First-principles data

PBEsol run on trigonal KHgInBr6 (potassium mercury indium bromide) (P312) finished: shear modulus (VRH average) = 4.32 GPa, VRH-averaged elastic modulus E = 11.70 GPa, C11 = 29.37 GPa, C12 = 17.74 GPa, C13 = 9.48 GPa
r2SCAN run on CsCmO3 (Pm-3m) finished: absorptive part of the interband relative permittivity at 3 eV = 1.4, absorptive part of the interband relative permittivity at 5 eV = 1.3
DD-RSH-CAM run on monoclinic HfO2 (P21/c) finished: theoretical energy band gap = 6.8 eV; vs measured: band gap = 5.7 eV (monoclinic)
r2SCAN run on monoclinic Sc5HfN5 (scandium hafnium nitride) (C2/m) finished: absorptive part of the interband relative permittivity at 3 eV = 2.8, absorptive part of the interband relative permittivity at 5 eV = 5.4
HSE06+SOC run on interface of Zn0.75Mg0.25O with Zn0.875Mg0.125O grown on GaN(0001) (remark: this method failed a lab check: barrier for holes) finished: VBO (Zn0.75Mg0.25O − Zn0.875Mg0.125O) = -0.108 eV
HSE12 run on orthorhombic MgY2O4 (magnesium yttrium oxide) (Imma), zirconium on the yttrium site (6-fold site), 1 in every 8 substituted finished: theoretical maximum gap around the Fermi energy = 5.459 eV, theoretical gap between the highest occupied and lowest unoccupied levels = 0.000 eV
CHGNet 0.3.0 (machine-learned potential) run on rhombohedral B5PAsSb3 (R3m), under biaxial strain of +1.5% in the (10-10) plane, other dimensions fixed finished: E(ε) − E(0) = 7.523 meV per atom, average in-plane stress (tensile positive) = 4.854 GPa
r2SCAN+rVV10 with HSE06 band edges run on triclinic In4Sn3O12(01-1)/SnSe(111) (Cmcm) finished: VBO (In4Sn3O12 − SnSe) = -3.29 eV, CBO (In4Sn3O12 − SnSe) = -0.99 eV
PBEsol run on trigonal Cd3Zn3SeTe5 (P3m1) finished: volume = 30 A^3/atom
r2SCAN+rVV10 run on non-crystalline Ge23.3Zr10O66.7 (remark: a learned potential made the glass) finished: 300 K min. thermal conductivity (Cahill-Pohl) = 0.86 W/(m·K), high-temperature amorphous limit of thermal conductivity (Cahill–Pohl) = 0.94 W/(m·K), longitudinal acoustic (LA) sound velocity v_LA = 4.62 km/s, transverse sound velocity = 2.58 km/s
HSE06+SOC run on CaHfGeO5 (C2/c), electrons finished: maximum power factor per unit relaxation time (PF/τ) at room temperature = 2.7 ×10¹⁰ W/(m K² s), maximum power factor per unit relaxation time (PF/τ) at 600 K = 7.5 ×10¹⁰ W/(m K² s), maximum power factor per unit relaxation time (PF/τ) at 900 K = 13 ×10¹⁰ W/(m K² s)
r2SCAN run on tetragonal Ni8In2P (nickel indium phosphide) (P4/mmm) finished: average Ni Bader charge = -0.09 e, average In Bader charge = 0.53 e, average P Bader charge = -0.35 e
r2SCAN run on Ba3Y2O6 (I4/mmm) (remark: without LO-TO splitting) finished: highest optical phonon frequency at Γ = 572 cm⁻¹
r2SCAN run on half-Heusler ZrRuSb finished: relative increase in electrical resistivity with temperature at room temperature = 0.36 % per K, ρ(77 K) = 11 micro-ohm cm, 300 K resistivity of a 8 nm line along the most conductive of the three axes = 75 micro-ohm cm, current-weighted MFP at room temperature = 1.8 nm, Drude lifetime τ_D at room temperature = 4.6 fs, electronic thermal conductivity κ_e at room temperature estimated using the Wiedemann-Franz law = 12 W/(m·K)
r2SCAN+SOC run on orthorhombic Zn3BeO4 (zinc beryllium oxide) (Pmn21), conduction-band electrons finished: Seebeck coefficient (1e+18 cm⁻³ doping, 300 K) = -338 μV/K, Seebeck coefficient (1e+19 cm⁻³ doping, 300 K) = -155 μV/K, Seebeck coefficient (1e+20 cm⁻³ doping, 300 K) = -43 μV/K
r2SCAN, under hydrostatic pressure run on monoclinic PbTa4O11 (lead tantalum oxide) (P2/c) finished: hydrostatic bulk modulus = 130 GPa
HSE06 run on TiMoTe4 (Pmmn), on the lattice of ZrMoTe4 finished: electronic DOS in a window of about ±0.4 eV centered on the Fermi energy = 0.410 states/eV per atom
r2SCAN run on orthorhombic WCo2B4 (tungsten cobalt boride) (Immm) finished: theoretical energy band gap = 0.0 eV
LAK run on tetragonal NiCo2Ge2 (nickel cobalt germanide) (P4/mbm), 20 GPa finished: electronic DOS in a window of about ±0.2 eV centered on the Fermi energy = 0.607 states/eV per atom
PBEsol+D3(BJ) run on rhombohedral As4Se3 (R-3m) (remark: doubtful: it includes the strain energy of another functional's geometry) finished: E_f = -0.1 eV per atom
r2SCAN run on tetragonal Na-Mg-Ag compound NaMg4Ag5 (P4/mmm) finished: shear modulus G = 22 GPa, Young's modulus E = 57 GPa
r2SCAN run on orthorhombic EuDy2S4 (europium dysprosium sulfide) (Pnma) (remark: 4f levels left out) finished: theoretical E_g^dir = 0.18 eV
r2SCAN+rVV10 run on cubic SrLa2Se4 (strontium lanthanum selenide) (Fd-3m), T/K = 300 finished: lattice thermal conductivity (k_L) = 2.2 W/(m·K), lattice thermal conductivity without isotope scattering = 2.2 W/(m·K), lattice thermal conductivity at a grain size of 100 nm = 1.6 W/(m·K), lattice thermal diffusivity = 1.9 mm²/s, constant-volume volumetric heat capacity ρc_v = 1.13 MJ/(m³ K), heat-capacity-weighted phonon–phonon linewidth in per cent of frequency = 1.6
r2SCAN run on orthorhombic Ti-Nb-Pt compound TiNb14Pt (Cmmm) finished: worst-axis ρ_0λ = 12.1 ×10⁻¹⁶ Ω m², current spin polarization = 10 %
HSE06+SOC run on C4H12CaO10 (P-1), electrons (remark: The electrons are so heavy that they may hop rather than move in bands, which the calculation assumes) finished: maximum power factor per unit relaxation time (PF/τ) at room temperature = 5.4 ×10¹⁰ W/(m K² s), maximum power factor per unit relaxation time (PF/τ) at 600 K = 7.8 ×10¹⁰ W/(m K² s), maximum power factor per unit relaxation time (PF/τ) at 900 K = 7.9 ×10¹⁰ W/(m K² s)
HSE06 run on ZrO2 (P21/c), Be migration by the interstitial mechanism, monoclinic, charge +2 finished: migration barrier along [0 0 1] = 0.57 eV
r2SCAN run on orthorhombic Hf2ZrS (hafnium zirconium sulfide) (Cmcm) finished: absorptive part of the interband relative permittivity at 0.5 eV = 59, absorptive part of the interband relative permittivity at 0.75 eV = 46, absorptive part of the interband relative permittivity at 1 eV = 37, absorptive part of the interband relative permittivity at 1.25 eV = 33, absorptive part of the interband relative permittivity at 1.5 eV = 30, absorptive part of the interband relative permittivity at 2 eV = 22
rev-vdW-DF2 run on rhombohedral B2OS2 (R3m) finished: crystallographic density D_x = 2.62 g/cm^3, energy above the lowest-energy combination of other phases = 4 meV per atom
r2SCAN+SOC run on BiSb3Te6 (Cm), electrons (remark: The undoped crystal's own electrons and holes change the coefficient by 10 μV/K or more up to 10¹⁸ per cm³ at 300 K, up to 10¹⁹ at 600 K and up to 10²⁰ at 900 K, and the second set's often at heavier doping and lower temperature too. Those values, of which some even have their sign reversed, hang on the gap, and on giving electrons and holes the same relaxation time. r2SCAN usually makes a gap too narrow. HSE06 gives these bands a gap of 0.12 eV) finished: Seebeck coefficient (1e+18 cm⁻³ doping, 900 K) = 30 μV/K, Seebeck coefficient (1e+19 cm⁻³ doping, 900 K) = 7 μV/K, Seebeck coefficient (1e+20 cm⁻³ doping, 900 K) = -108 μV/K, Seebeck coefficient (1e+21 cm⁻³ doping, 900 K) = -79 μV/K
PBEsol run on AgHg2BSe4 (I-4), +1.6% biaxial strain in the (001) plane finished: volume = 24 A^3/atom
r2SCAN+rVV10 run on rhombohedral ZnAlSbTe (R3m), (01-15) slab (remark: may be polar) finished: surface energy = 0.8 J/m²
r2SCAN run on orthorhombic Ti3GeO8 (Pmmm) (remark: doubtful: two programs disagree under PBEsol) finished: minimum optical phonon frequency ω_min at the Γ point (imaginary modes negative) = -60.64 cm⁻¹